When SbAsTe₃ (P3̄m1, trigonal) (temperature: 300, doping: 18) is calculated with a relaxation time of 10 fs in r2SCAN, the power factor S²σ at optimal electron doping at 300 K for a relaxation time of 10 fs is 39.3 μW/(cm K²) and the maximum p-type power factor at 300 K (τ = 10 fs) is 10.9 μW/(cm K²).
When LiZrIrSn (F4̄3m, cubic) (temperature: 300, doping: 20) is calculated with a relaxation time of 10 fs in r2SCAN, the power factor S²σ at optimal electron doping at 300 K for a relaxation time of 10 fs is 41.8 μW/(cm K²) and the maximum p-type power factor at 300 K (τ = 10 fs) is 34.5 μW/(cm K²).